First-principles data

Li₃P₂Zr (space group P3̄m1)
functional: isotropic Eliashberg theory in PBEsol
T_c (isotropic Migdal–Eliashberg): 1.1 K

RuSc₂Tc₃ (space group R3̄m)
functional: isotropic Eliashberg theory in PBEsol
T_c (isotropic Migdal–Eliashberg): 8.8 K

Ba2Zn (space group I4/mmm)
functional: isotropic Eliashberg theory in PBEsol
T_c (isotropic Migdal–Eliashberg): 0.9 K

TiMoTc2 (space group Fm-3m)
functional: isotropic Eliashberg theory in PBEsol
T_c (isotropic Migdal–Eliashberg): 0.0 K

B33 HfPt (space group Cmcm)
functional: isotropic Eliashberg theory in r2SCAN
T_c (isotropic Migdal–Eliashberg): 0.0 K

SnTeTh₂ (space group R3̄m)
functional: isotropic Eliashberg theory in PBEsol
T_c (isotropic Migdal–Eliashberg): 0.0 K

CaCd₂Pd (space group Cmcm)
functional: isotropic Eliashberg theory in PBEsol
T_c (isotropic Migdal–Eliashberg): 0.0 K

AuCu3-type Bi₃La
functional: isotropic Eliashberg theory in PBEsol
T_c (isotropic Migdal–Eliashberg): 2.6 K

BRe₃Si₂Ta₃ (space group P6̄2m)
functional: isotropic Eliashberg theory in PBEsol
T_c (isotropic Migdal–Eliashberg): 2.9 K

Mg₂PtSr (space group Cmcm)
functional: isotropic Eliashberg theory in PBEsol
T_c (isotropic Migdal–Eliashberg): 0.0 K

AgInSe₂ (space group R3̄m)
functional: isotropic Eliashberg theory in PBEsol
T_c (isotropic Migdal–Eliashberg): 3.6 K

MgRu₂Si (space group Fm3̄m)
functional: isotropic Eliashberg theory in PBEsol
T_c (isotropic Migdal–Eliashberg): 0.4 K

CaGeH (space group R3̄m)
functional: isotropic Eliashberg theory in PBEsol
T_c (isotropic Migdal–Eliashberg): 0.0 K

Nb3Si2 (space group P4/mbm)
functional: isotropic Eliashberg theory in PBEsol
T_c (isotropic Migdal–Eliashberg): 5.2 K

BeIrSi₂Th (space group I4mm)
functional: isotropic Eliashberg theory in PBEsol
T_c (isotropic Migdal–Eliashberg): 0.2 K

In₅Sb (space group C2/m)
functional: isotropic Eliashberg theory in PBEsol
T_c (isotropic Migdal–Eliashberg): 3.4 K